Q: What does r²SCAN+rVV10 with HSE06 band edges give for bcc Ta(110)/rhombohedral Ga₂O₃(01-12), fit 2 (remark: this method failed a lab check: a barrier's change between two metals on one substrate)?
A: The n-type barrier height is 0.282 eV and the p-type barrier height is 4.35 eV.

Q: What does r²SCAN+rVV10 with HSE06 band edges give for MAX-phase V₂GaC(0001)/cubic BeSe(110) (remark: this method failed a lab check: a barrier's change between two metals on one substrate)?
A: The n-type barrier height is 1.02 eV and the p-type barrier height is 2.31 eV.

Task: estimate the r²SCAN with hybrid band edges result for a GaN channel with an Al₂Sn₂O₇ dielectric (remark: a learned potential made the glass; this method failed a lab check: barrier for electrons).
Answer: electron injection barrier -0.0960 eV

Task: estimate the r²SCAN with HSE06 band edges result for Lu in contact with GaAs(110) (remark: this method failed a lab check: a barrier's change between two contacts on one III–V crystal; this method failed a lab check: a barrier's change between two nitrides or other such compounds on Si or Ge).
Answer: n-type barrier height 0.51 eV and p-type barrier height 0.71 eV

Task: estimate the r²SCAN with HSE06 band edges result for ZrN in contact with BAs(110) (remark: this method failed a lab check: a barrier's change between two contacts on one III–V crystal; this method failed a lab check: a barrier's change between two nitrides or other such compounds on Si or Ge).
Answer: n-type barrier height 1.37 eV and p-type barrier height 0.39 eV

In the lab, Pd on Ge shows a Schottky barrier for electrons of 0.463 eV (single crystal, (111) face, 2.5e+15 carriers per cm³, 298 K, Sb-doped n-type, mean of Gaussian distribution over contacts, C-V).
Task: estimate the r²SCAN with HSE06 band edges result for Pd in contact with Ge(111).
Answer: n-type barrier height 0.596 eV and p-type barrier height 0.0564 eV

Q: What does r²SCAN+rVV10 with HSE06 band edges give for P-6m2 NbN(10-10) on R-3c IrF3(11-20) (remark: this method failed a lab check: a barrier's change between two metals on one substrate)?
A: The n-type barrier height is 2.31 eV and the p-type barrier height is 0.92 eV.

Q: What does r²SCAN+rVV10 with HSE06 band edges give for bcc Nb(110)/rhombohedral B₆As(01-12) (remark: this method failed a lab check: a barrier's change between two metals on one substrate)?
A: The n-type barrier height is 1.18 eV and the p-type barrier height is 2.21 eV.

Q: What does r²SCAN with HSE06 band edges give for Pt₂Ga₃ in contact with α-Ga₂O₃(0001) (remark: this method failed its lab check)?
A: The n-type barrier height is 1.07 eV and the p-type barrier height is 3.55 eV.

Task: estimate the r²SCAN with HSE06 band edges result for CrSi in contact with Si(110), with Li segregated at the interface (remark: this method failed its lab check).
Answer: n-type barrier height 0.41 eV and p-type barrier height 0.71 eV

Q: What does r²SCAN+rVV10 with HSE06 band edges give for tetragonal TiAlN₂(001) [rock salt (100)]/chalcopyrite CuBS₂(101) (remark: this method failed a lab check: a barrier's change between two metals on one substrate)?
A: The n-type barrier height is 1.26 eV and the p-type barrier height is 1.48 eV.

Task: estimate the r²SCAN+rVV10 with HSE06 band edges result for cubic SrPd₂(110)/zircon-type HfSiO₄(101) (remark: this method failed a lab check: a barrier's change between two metals on one substrate).
Answer: n-type barrier height 2.65 eV and p-type barrier height 4.64 eV

Q: What does r²SCAN+rVV10 with HSE06 band edges give for rutile RuO₂(110)/orthorhombic K₂Se₃(110) (remark: this method failed a lab check: a barrier's change between two metals on one substrate)?
A: The n-type barrier height is 0.758 eV and the p-type barrier height is 0.726 eV.

Q: What does r²SCAN+rVV10 with HSE06 band edges give for hexagonal Ta₅N₆(0001)/trigonal La₂O₃(0001) (remark: this method failed a lab check: a barrier's change between two metals on one substrate)?
A: The n-type barrier height is 1.07 eV and the p-type barrier height is 4.21 eV.

Q: What does DFT-r2SCAN give for Pd substituting for Co at the sevenfold-coordinated CoSi₂(001)/Si(001) interface (1.69×10¹⁴/cm²) (remark: an idealized interface; this method failed its lab check)?
A: The electron Schottky barrier height is 0.44 eV and the p-type SBH is 0.33 eV.

Q: What does r²SCAN+rVV10 with HSE06 band edges give for Ru(0001) on ZrO2(110) (polar orthorhombic hafnia structure)?
A: The n-type barrier height is 2.30 eV.

Task: estimate the r²SCAN with HSE06 band edges result for NbPd₃ in contact with β-Ga₂O₃(010) (remark: this method failed its lab check).
Answer: n-type barrier height 0.32 eV and p-type barrier height 3.87 eV

Task: estimate the r²SCAN+rVV10 with HSE06 band edges result for tetragonal Ba₂Nb₅O₉(001)/monoclinic As₂Se₃(010) (remark: this method failed a lab check: a barrier's change between two metals on one substrate).
Answer: n-type barrier height 0.82 eV and p-type barrier height 1.15 eV

When Ta on ZnS is measured, the Schottky barrier for electrons is 1.1 eV (300 K, n-type, highest reported value).
Q: What does r²SCAN with HSE06 band edges give for Ta on ZnS(001) (remark: this method failed a lab check: a barrier's change between two contacts on one III–V crystal; this method failed a lab check: a barrier's change between two nitrides or other such compounds on Si or Ge)?
A: The n-type barrier height is 1.10 eV and the p-type barrier height is 2.26 eV.

Q: What does r²SCAN with HSE06 band edges give for Ti3SiC2 on AlGaAs2(001) (remark: this method failed a lab check: a barrier's change between two contacts on one III–V crystal; this method failed a lab check: a barrier's change between two nitrides or other such compounds on Si or Ge)?
A: The n-type barrier height is 0.72 eV and the p-type barrier height is 1.02 eV.

Task: estimate the r²SCAN+rVV10 with HSE06 band edges result for the VS₂/monolayer ZrSe₂ contact (remark: this method failed a lab check: a barrier's change between two contacts, against spectra).
Answer: n-type barrier height 0.600 eV and p-type barrier height 0.442 eV

Q: What does r²SCAN+rVV10 with HSE06 band edges give for Co(0001) on LiNbO3(11−20) (lithium niobate structure)?
A: The n-type barrier height is 1.05 eV.

Task: estimate the r²SCAN+rVV10 with HSE06 band edges result for tetragonal TiAl(001)/loellingite FeAs₂(101) (remark: this method failed a lab check: a barrier's change between two metals on one substrate).
Answer: n-type barrier height 0.589 eV and p-type barrier height 0.734 eV

Q: What does r²SCAN+rVV10 with HSE06 band edges give for Pt(001) bonded to LiYF₄(101)?
A: The n-type barrier height is 5.21 eV.